Simulation summary

At the r2SCAN level, ThLiAsO (#129) shows a volume of the unit cell of 141.3 Å³ and a number of formula units Z of 2. At the PBEsol level, tritin tetranitride (Sn3N4) (#62) shows a conventional cell volume of 355.7 Å³ and a number of atoms in the cell of 28. According to vdW-DF-C09, Cu2Cd (#139) has a unit-cell volume (Z = 2) of 83.94 Å³. According to PBEsol, TaTl2Cl2Br4 (#12) has a cell volume (Z = 2) of 514.2 Å³ and a volume per atom of 28.57 Å³. According to OFR2, ZrCuGa (P63/mmc) has a cell volume (Z = 2) of 96.96 Å³ and a volume per atom of 16.16 Å³. According to RPBE, GaIn3P4 (#47) has a volume of the unit cell (8 atoms) of 179.4 Å³. At the PBE level, Ni3CoSi8 (#65) shows a unit cell volume of 316.0 Å³ and a number of formula units Z of 2. At the PET-OMat-S (machine-learned potential) level, Co2LuGe2 (#69) shows a conventional cell volume of 308.8 Å³ and a number of formula units Z of 4.